Calculated properties

r²SCAN+rVV10 predicts that X2-scandium oxyorthosilicate (space group #15) has a bulk modulus of 121 GPa.

DFT (r2SCAN) predicts that RhPt6Cu (space group #123) has a bulk modulus of 253 GPa.

BEEF-vdW gives Hf2Pd3Ag (space group #99) a bulk modulus of 140 GPa.

DFT (r2SCAN) gives Ti4C2ON (space group R-3m) a bulk modulus of 257 GPa.

DFT (r2SCAN) predicts that Sc2HfGa6 (space group P6/mmm) has a bulk modulus of 101 GPa.

PET-OMat-S (machine-learned potential) gives Nb2MoSi2 (space group #127) a bulk modulus of 200 GPa.

DFT-PBEsol gives SrAg4Cd (space group #187) a bulk modulus of 72 GPa.

DFT (r2SCAN) predicts that CsFe2As2 (space group #139) has a bulk modulus of 35 GPa.

DFT-PBEsol predicts that Ta5Nb3N8 (space group Amm2) has a bulk modulus of 356 GPa.

DFT (r2SCAN) gives Ta3Mo5 (space group #71) a bulk modulus of 249 GPa.

DFT (r2SCAN) gives Sc8CP3S4 (space group #166) a bulk modulus of 108 GPa.

DFT-PBEsol predicts that TiBi2 (space group #140) has a bulk modulus of 82 GPa.

DFT (r2SCAN) gives ErRu2P2 (space group #139) a bulk modulus of 185 GPa.

DFT (r2SCAN) predicts that ScRhIrGa (space group #216) has a bulk modulus of 196 GPa.

r²SCAN+U predicts that K3Co2F7 (space group #5) has a bulk modulus of 62 GPa.

DFT (r2SCAN) predicts that AcInO3 (space group #62) has a bulk modulus of 151 GPa.

DFT (r2SCAN) predicts that Cs2CuTaSe4 (space group #70) has a bulk modulus of 17 GPa.

PET-OMat-S (machine-learned potential) predicts that Mn2FePd9 (space group #164) has a bulk modulus of 149 GPa.

r²SCAN+rVV10 gives Y6Sn2TeSe3 (space group #12) a bulk modulus of 69 GPa.

DFT (r2SCAN) gives CdGeAsP (space group #9) a bulk modulus of 67 GPa.

DFT-PBEsol predicts that Nb3Bi (space group Pm-3n) has a bulk modulus of 175 GPa.

DFT (r2SCAN) predicts that Ru2ZnAl3 (space group #123) has a bulk modulus of 172 GPa.

r²SCAN+U predicts that BaCaCrF7 (space group #13) has a bulk modulus of 65 GPa.

DFT (r2SCAN) gives ordered InAs0.5Sb0.5 (space group #25) a bulk modulus of 49 GPa.

hybrid DFT (HSE06) gives ZrPdAg (space group P4/nmm) a bulk modulus of 115 GPa.

DFT (r2SCAN) gives AgAuP3 (space group #12) a bulk modulus of 81 GPa.

DFT (r2SCAN) predicts that LiTi63 (space group #42) has a bulk modulus of 115 GPa.

DFT (r2SCAN) gives Tl4Sn3O12 (space group #2) a bulk modulus of 155 GPa.

DFT (r2SCAN) gives CaRh2In2 (space group #127) a bulk modulus of 115 GPa.

rigid-ion Morse (force field) predicts that Ni2ZrTiO6 (space group R3) has a bulk modulus of 164 GPa.

DFT (r2SCAN) predicts that Mg3RhPd2Ga3 (space group #189) has a bulk modulus of 102 GPa.

DFT (r2SCAN) gives Rb3AlO3 (space group #14) a bulk modulus of 33 GPa.